DFT results

## Zr4InC2As (space group P-6m2, No. 187)
r²SCAN results
small-sphere absorption in water over the 400–700 nm range: 15 μm²/μm³
small-sphere absorption in water over the 700–1350 nm range: 6.0 μm²/μm³

## LaRhAsO (space group P4/nmm, No. 129)
r²SCAN results
small-sphere absorption in water over the 400–700 nm range: 12 μm²/μm³
small-sphere absorption in water over the 700–1350 nm range: 8.8 μm²/μm³

## MgZnSn2 (space group P4/mmm)
r²SCAN results
small-sphere absorption in water over the 400–700 nm range: 6.4 μm²/μm³
small-sphere absorption in water over the 700–1350 nm range: 1.6 μm²/μm³

## Pd5Pt5Al2 (space group C2/m, No. 12)
r²SCAN results
small-sphere absorption in water over the 400–700 nm range: 16 μm²/μm³
small-sphere absorption in water over the 700–1350 nm range: 3.2 μm²/μm³